First-principles data

r2SCAN predicts that La$_{3}$Pd$_{4}$Ag$_{4}$ (space group Immm) has a unit cell volume (Z = 2) of 483.9 Å³. MACE-MPA-0 (machine-learned potential) predicts that LiNi3Cu3Ge (space group Amm2) has a unit cell volume (Z = 2) of 187.2 Å³ and a volume per atom of 11.70 Å³. r2SCAN predicts that Rh$_{2}$Ga$_{2}$Ge (space group P$\bar{3}$m1) has a unit cell volume of 77.49 Å³, a number of atoms in the cell of 5 and a volume per atom of 15.50 Å³. r²SCAN+D3(BJ) gives Be$_{2}$ZnCdSe$_{3}$Te (space group Pmm2) a unit cell volume of 176.7 Å³ and a number of formula units Z of 1.